First-principles data

According to DFT-r2SCAN, Ti<sub>2</sub>TaNi<sub>2</sub>Al<sub>5</sub> (space group P4/mbm) has a mean interband ε2 from 800 to 2500 nm of 41.